First-principles data

Compound; Symmetry; Functional; Result
ZnCd4S3Te2; P1; GGA-PBEsol; "cell volume V 267.7 Å³; number of atoms in the cell 10"
InSc3N4; No. 221; r²SCAN; "cell volume V 93.76 Å³; number of atoms in the cell 8"
cotunnite (PbCl2); No. 62; HSE; cell volume V (Z = 4) 329.0 Å³
SnCdS3; No. 148; LDA; "unit-cell volume (hexagonal axes) 640.5 Å³; number of formula units Z 6"
GaCu2YCa; No. 44; GGA-PBEsol; "conventional cell volume 193.0 Å³; number of formula units Z 2; volume per atom 19.30 Å³"
GaZn2Ag4Mg; No. 123; GGA-PBEsol; "conventional cell volume (8 atoms) 127.6 Å³; volume per atom 15.94 Å³"
RbAuF4; P4/mmm; MS0; "unit cell volume 116.0 Å³; number of formula units Z 1"
PdNi3Au3In3; P3m1; SevenNet-l3i5 (machine-learned potential); volume of the unit cell (10 atoms) 181.1 Å³
RuIr; P-3m1; r²SCAN; "cell volume 55.75 Å³; number of atoms in the cell 4"
Ba24Te15SeO72; No. 156; r²SCAN; "unit cell volume 1708 Å³; number of formula units Z 1"
NiTaTe2; No. 53; r²SCAN+rVV10; "volume of the conventional unit cell 362.4 Å³; number of formula units Z 4"
A15 IrMo3; -; LDA; "unit cell volume 119.1 Å³; number of formula units Z 2"
V2GaInO8; No. 12; SCAN+rVV10; "conventional cell volume 296.0 Å³; number of atoms in the cell 24"
TiNb2Pb3O9; No. 164; HSE; "unit cell volume 192.8 Å³; number of atoms in the cell 15"
LiMgAs; F-43m; r²SCAN; unit-cell volume (Z = 4) 233.5 Å³
GaTlNi4Mn2; No. 166; MACE-MPA-0 (machine-learned potential); "cell volume V (hexagonal axes) 323.3 Å³; number of formula units Z 3; volume per atom 13.47 Å³"
Al5PdFeSr; No. 44; r²SCAN; "unit cell volume (Z = 2) 297.8 Å³; volume per atom 18.61 Å³"
B1 HfN; -; LDA; unit cell volume (Z = 4) 88.95 Å³
Sr2LaHfO6; C2/m; r²SCAN; unit cell volume (Z = 2) 314.1 Å³
L11 CuNi; -; revPBE; "unit cell volume (hexagonal axes, 6 atoms) 69.61 Å³; volume per atom 11.60 Å³"
α-MgH2; P42/mnm; r²SCAN+D3(BJ)-ATM; "unit cell volume (Z = 2) 59.40 Å³; volume per atom 9.901 Å³"
AlGa3PAs3; No. 160; GGA-PBEsol; "unit-cell volume (hexagonal axes) 529.8 Å³; number of formula units Z 3"
SnCaTl2Te4; No. 121; r²SCAN+rVV10; "unit-cell volume 537.9 Å³; number of atoms in the cell 16; volume per atom 33.62 Å³"
Si3GePd2; F222; GGA-PBE; "cell volume 376.7 Å³; number of formula units Z 4"